Task: estimate the a learned potential, harmonic, on a structure that the potential relaxed and DFT didn't result for Na$_{2}$Lu$_{4}$Si$_{8}$PN$_{17}$ in Cm, #8.
Answer: lowest Γ-point optical phonon frequency from a machine-learned potential (negative if imaginary) 98 cm⁻¹, MLIP highest zone-center phonon frequency without the non-analytical correction 1341 cm⁻¹, MLIP-predicted frequency of the softest cell-doubling mode (negative for an unstable mode) 69 cm⁻¹, imaginary soft-mode frequency from an ML potential (most negative value, 0 if none) 0 cm⁻¹, highest phonon wavenumber calculated with a machine-learning force field 1364 cm⁻¹ and mean phonon frequency ⟨ω⟩ (MLIP) 512 cm⁻¹

Task: estimate the a learned potential, harmonic, on a structure that the potential relaxed and DFT didn't result for K$_{4}$(SeS)(CO$_{3}$) in P3m1, #156.
Answer: lowest Γ-point optical phonon frequency from a machine-learned potential (negative if imaginary) 52 cm⁻¹, MLIP highest zone-center phonon frequency without the non-analytical correction 1446 cm⁻¹, MLIP-predicted frequency of the softest cell-doubling mode (negative for an unstable mode) 27 cm⁻¹, imaginary soft-mode frequency from an ML potential (most negative value, 0 if none) 0 cm⁻¹, highest phonon wavenumber calculated with a machine-learning force field 1504 cm⁻¹ and mean phonon frequency ⟨ω⟩ (MLIP) 320 cm⁻¹